Mn3In3TiSbO12 (R3) | r2SCAN+U | unit cell volume (hexagonal axes, 60 atoms) 711.6 Å³
monoclinic intermetallic Ca4PdAg (C2/c) | DFT-r2SCAN | unit cell volume (24 atoms) 727.0 Å³